According to r2SCAN+U, VF2 (Pmn21) has a maximum on-site magnetic moment of 2.29 μB, a saturation magnetic polarisation J$_s$ of 0.00 T and an energy of the lowest non-ferromagnetic order relative to the ferromagnetic state of -5 meV per magnetic atom.
At the r2SCAN level, the 119Sn nuclear gamma resonance (NGR) spectrum of monoclinic SnCoY (C2/m, no. 12) shows a Sn Mössbauer isomer shift with respect to CaSnO$_3$ or SnO$_2$ of 1.71 mm/s, a quadrupole splitting (QS) at the Sn site of 1.55 mm/s, an EFG tensor eigenvalue V$_{zz}$ for Sn of 16.3 ×10²¹ V/m² and an EFG asymmetry (Sn) of 0.99.
According to r2SCAN, monoclinic Sn$_2$Pd$_3$Sr$_2$ (C2/m, no. 12) has an avg. Bader vol. (Sr) of 20.6 Å^3, an avg. Bader vol. (Pd) of 25.6 Å^3 and an avg. Bader vol. (Sn) of 27.3 Å^3.
According to r2SCAN, AgZnPO4 (P21/c) has an average self-force constant of Ag of 60 N/m, an average self-force constant of Zn of 188 N/m, an average self-force constant of P of 976 N/m and an average self-force constant of O of 337 N/m.
At the r2SCAN level, tetragonal La$_2$SrS$_2$F$_4$ (I4/mmm, no. 139) shows an effective LO phonon energy ħω_LO of 43 meV.
At the M06-2X level, monoclinic Tl$_3$Sr$_2$BaS$_3$Cl$_3$ (Cm, no. 8) shows a theoretical band-gap energy of 5.39 eV.
According to r2SCAN+rVV10, rhombohedral Ga$_4$Pt$_3$Cs (R$\bar{3}$m, no. 166) has an E$_f$ of -0.46 eV atom⁻¹.
According to r2SCAN, the (10$\bar{1}$0) trigonal ZrRb$_2$F$_6$ surface (P$\bar{3}$m1, no. 164) (top layer RbF, then 2 F) has a tensile surface stress τ averaged over in-plane directions of 0.1 N/m.
According to r2SCAN+rVV10, Sn2PoSe6 (C2/m) has a mean atomic volume of 27.6 Å^3/atom.
At the r2SCAN level, SrCoZr2N4 (Cmcm) shows a theoretical minimum direct band gap of 0.50 eV.
At the r2SCAN level, tetragonal Zn$_3$Au$_4$Cu (I4/mmm, no. 139) shows an optical reflectivity R at 450 nm of 54 %, an optical reflectivity R at 550 nm of 69 %, an optical reflectivity R at 633 nm of 87 % and an optical reflectivity R at 650 nm of 89 %.
According to optPBE-vdW, trigonal TaSnTiS$_6$ (P3m1, no. 156) has an E$_f$ of -1.02 eV atom⁻¹.
At the r2SCAN level, trigonal V$_4$Si$_2$CN (P$\bar{3}$m1, no. 164) shows an average Bader charge of V of 1.25 e, an average Bader charge of Si of -0.80 e, an average Bader charge of C of -1.71 e and an average Bader charge of N of -1.71 e.
According to r2SCAN+rVV10, Fm-3m TmN(100) on P63mc AlN(10-10) has an ideal work of separation of 1.64 J m⁻², a shortest film–substrate distance of 2.01 Å and an interface dipole barrier of -1.43 eV.
At the r2SCAN level, tetragonal Zn$_2$Ag$_2$Ba (I4/mmm, no. 139) shows a stiffness matrix element C$_{11}$ of 82.4 GPa, a stiffness matrix element C$_{12}$ of 27.0 GPa, a stiffness matrix element C$_{13}$ of 42.9 GPa, a stiffness matrix element C$_{33}$ of 66.6 GPa, a stiffness matrix element C$_{44}$ of 21.6 GPa and a stiffness matrix element C$_{66}$ of 5.1 GPa.
At the r2SCAN with HSE06 band edges level, bromine at the sulfur position in arsenopyrite-type RuSbS (at the allowed chemical potentials that minimize its formation energy) shows a charge-state +1 formation energy (E$_F$ at the VB maximum) of 0.92 eV, a charge-state 0 formation energy (E$_F$ at the VB maximum) of 1.89 eV and a charge-state -1 formation energy (E$_F$ at the VB maximum) of 3.08 eV.
According to r2SCAN, Y$_5$Si$_3$ on top of Si(100), with La segregated at the interface has an interfacial energy γ of 0.05 J m⁻².
At the HSE06 level, monoclinic MoZnO$_4$ (C2/c, no. 15) (remark: doubtful: it includes the strain energy of another functional's geometry) shows an E$_f$ of -1.76 eV atom⁻¹. In the lab, MoZnO4 (P-1) shows a formation enthalpy of -1139.7 kJ/mol.
According to r2SCAN+rVV10, ThO$_2$(111) [Fm$\bar{3}$m] with a HfS$_2$(0001) [P$\bar{3}$m1] overlayer has an ideal work of separation of 0.370 J m⁻², a shortest film–substrate distance of 2.87 Å and an interface dipole barrier of 0.176 eV.
According to MACE-MPA-0 (machine-learned potential), tetragonal Al$_3$AgNiPt (P4mm, no. 99) (remark: doubtful: it relaxed to a cell whose proportions differ from the given one's by over 8%) has a wavenumber of the lowest-lying optical phonon at the Brillouin zone centre (negative if imaginary) of 38.97 1/cm.
At the r2SCAN level, AgScSnSeS2 (Cmcm) shows a theoretical E$_g$^dir (with SOC) of 1.61 eV.
At the r2SCAN level, AlCr2Se4 (Fd-3m) shows a wavelength at the reflectance minimum of 480 nm and a minimum reflectance of the dip of 21 %.
According to SevenNet-0 (machine-learned potential), tetragonal CrSrGe (P4/nmm, no. 129) (remark: not the ground state) has a bulk modulus of 16 GPa.
According to r2SCAN+U, NiLaTeO₆ (C2, monoclinic) has a bulk modulus of 141 GPa.